Computed values

P-6m2 WC(10-10) on Fm-3m LiH(100), fit 2 was studied in r2SCAN+rVV10, where its shortest interfacial contact distance equals 1.11 Å and its interface dipole (ID) equals 1.49 eV.
a film of FePd(100) [P4/mmm] on Bi2Se3(0001) [R-3m] was studied in r2SCAN+rVV10, where its shortest interfacial contact distance equals 2.42 Å and its interface dipole (ID) equals -1.41 eV.
a film of Bi4Ge3O12(110) [I-43d] on SrMg2N2(10-11) [P-3m1] was studied in r2SCAN+rVV10, where its shortest interfacial contact distance equals 1.84 Å.
Within r2SCAN+rVV10, a film of Ti5Si3(0001) [P63/mcm] on HfS2(0001) [P-3m1] is found to have a shortest interfacial contact distance of 2.39 Å and an interface dipole (ID) of -2.40 eV.
a film of Ni3Se2(10-11) [R32] on PdSe2(001) [Pbca] was studied in r2SCAN+rVV10, where its shortest interfacial contact distance equals 2.33 Å and its interface dipole (ID) equals -0.15 eV.
Within r2SCAN+rVV10, a film of Mo2C(101) [Pbcn] on HfO2(101) [P42/nmc] is found to have a shortest interfacial contact distance of 2.09 Å and an interface dipole (ID) of -0.36 eV.
a film of NiGe(001) [Pnma] on SrCuAs(10-10) [P63/mmc] was studied in r2SCAN+rVV10, where its shortest interfacial contact distance equals 2.38 Å and its interface dipole (ID) equals 0.95 eV.
Within r2SCAN+rVV10, a film of Pt(110) [Fm-3m] on Ag2GeO3(001) [P212121] is found to have a shortest interfacial contact distance of 2.00 Å and an interface dipole (ID) of -0.755 eV.
Within r2SCAN+rVV10, a film of YSi2(001) [I41/amd] on SrTiO3(100) [Pm-3m] is found to have a shortest interfacial contact distance of 1.83 Å and an interface dipole (ID) of 0.229 eV.
Within r2SCAN+rVV10, a film of Cr3C2(001) [Pnma] on BaSrTi2O6(110) [I4mm] [perovskite (100)] is found to have a shortest interfacial contact distance of 1.97 Å and an interface dipole (ID) of 0.417 eV.
Within r2SCAN+rVV10, a film of PtSe2(0001) [P-3m1] on LaAlO3(0001) [R-3c] is found to have a shortest interfacial contact distance of 2.99 Å and an interface dipole (ID) of 0.20 eV.
a film of Ag(111) [Fm-3m] on HfO2(100) [P42/nmc], lattice match 4 was studied in r2SCAN+rVV10, where its shortest interfacial contact distance equals 2.43 Å and its interface dipole (ID) equals 0.834 eV.
Fm-3m Al(110) on Pm-3m TlBr(110), fit 3 was studied in r2SCAN+rVV10, where its shortest interfacial contact distance equals 2.63 Å and its interface dipole (ID) equals 0.173 eV.
a film of BaAu2P4(001) [Fddd] on SrTiO3(110) [Pm-3m] was studied in r2SCAN+rVV10, where its shortest interfacial contact distance equals 1.60 Å.
I-42d SiO2(001) on Ibam SiS2(110) was studied in r2SCAN+rVV10, where its shortest interfacial contact distance equals 1.61 Å.
a film of ZnIn2Te4(100) [I-4] on AlSb(100) [F-43m] was studied in r2SCAN+rVV10, where its shortest interfacial contact distance equals 2.63 Å.
Within r2SCAN+rVV10, a film of TiTe2(0001) [P-3m1] on Xe(111) [Fm-3m] is found to have a shortest interfacial contact distance of 4.15 Å and an interface dipole (ID) of 0.120 eV.
Within r2SCAN+rVV10, a film of Ni3Si(100) [Pm-3m] on MoO3(100) [Pnma] is found to have a shortest interfacial contact distance of 1.86 Å and an interface dipole (ID) of -1.49 eV.
a film of CoPt(101) [P4/mmm] on CrI3(0001) [R-3] was studied in r2SCAN+rVV10, where its shortest interfacial contact distance equals 2.76 Å and its interface dipole (ID) equals 0.20 eV.
a film of CuAl2(211) [I4/mcm] on RbNdO2(10-14) [R-3m] was studied in r2SCAN+rVV10, where its shortest interfacial contact distance equals 1.77 Å and its interface dipole (ID) equals 2.65 eV.
I41md TaP(101) on Fm-3m MnO(100) was studied in r2SCAN+rVV10, where its shortest interfacial contact distance equals 2.03 Å and its interface dipole (ID) equals 1.52 eV.
Within r2SCAN+rVV10, a film of Ta3AlC2(0001) [P63/mmc] on HfO2(101) [P42/nmc] is found to have a shortest interfacial contact distance of 2.06 Å and an interface dipole (ID) of 1.25 eV.
Within r2SCAN+rVV10, Cmc21 MoP2(010) on C2/m GaTe(20-1) is found to have a shortest interfacial contact distance of 3.00 Å and an interface dipole (ID) of 0.531 eV.
Cmmm Ta5B6(111) on Pnma SnS(100) was studied in r2SCAN+rVV10, where its shortest interfacial contact distance equals 1.89 Å and its interface dipole (ID) equals 0.546 eV.
Within r2SCAN+rVV10, a film of Ba3P4(100) [Fdd2] on ZnSe2(100) [Pa-3] is found to have a shortest interfacial contact distance of 2.34 Å.
Within r2SCAN+rVV10, a film of RuO2(110) [P42/mnm] on Na2S5(110) [Pnma] is found to have a shortest interfacial contact distance of 2.20 Å and an interface dipole (ID) of 1.27 eV.
a film of Ho(0001) [P63/mmc] on CdZnTe2(112) [P-4m2] [zincblende (110)] was studied in r2SCAN+rVV10, where its shortest interfacial contact distance equals 2.93 Å and its interface dipole (ID) equals -0.861 eV.
Within r2SCAN+rVV10, a film of Ba2BiSbO6(01-12) [R-3] on PbF4(001) [I4/mmm] is found to have a shortest interfacial contact distance of 2.10 Å.
Within r2SCAN+rVV10, a film of Sc3InN(100) [Pm-3m] on SiO2(01-11) [P3221] is found to have a shortest interfacial contact distance of 2.06 Å.
a film of Co2Si(100) [Pnma] on Sr3P4(010) [Fdd2] was studied in r2SCAN+rVV10, where its shortest interfacial contact distance equals 2.12 Å and its interface dipole (ID) equals 1.26 eV.
a film of LaSn3(100) [Pm-3m] on NaF(100) [Fm-3m], lattice match 2 was studied in r2SCAN+rVV10, where its shortest interfacial contact distance equals 2.68 Å and its interface dipole (ID) equals 1.74 eV.
a film of WN(0001) [P-6m2] on BiTaO4(010) [Pnna] was studied in r2SCAN+rVV10, where its shortest interfacial contact distance equals 2.73 Å and its interface dipole (ID) equals 1.56 eV.